Calculated properties

PET-MAD-S 1.6 (machine-learned potential) gives SnMo$_{3}$Ti$_{3}$Ge (space group R3, #146) a volume of the unit cell (hexagonal axes) of 383.4 Å³ and a number of formula units Z of 3.

r²SCAN+rVV10 gives Bi$_{4}$AgPt$_{3}$Sr$_{2}$ (space group P-4m2, #115) a unit-cell volume of 257.2 Å³ and a number of atoms in the cell of 10.

AM05 gives Sn$_{2}$Ru$_{3}$Nb$_{2}$ (space group R3m, #160) a cell volume (hexagonal axes, 21 atoms) of 361.2 Å³.

r²SCAN+rVV10 predicts that NaCdSb (space group F-43m) has a unit-cell volume of 316.4 Å³, a number of atoms in the cell of 12 and a volume per atom of 26.37 Å³.

PBEsol gives Ru$_{3}$Nb$_{2}$Ti (space group P4/mmm, #123) a unit cell volume of 89.98 Å³, a number of atoms in the cell of 6 and a volume per atom of 15.00 Å³.

PBEsol predicts that VCaO$_{3}$ (space group R-3c, #167) has a conventional cell volume (hexagonal axes, Z = 6) of 314.2 Å³.

PBEsol predicts that Sc$_{3}$N$_{2}$S (space group Immm, #71) has a cell volume of 157.0 Å³ and a number of atoms in the cell of 12.

PET-OMat-S (machine-learned potential) predicts that WC-type WN has a unit cell volume (Z = 1) of 20.73 Å³ and a volume per atom of 10.36 Å³.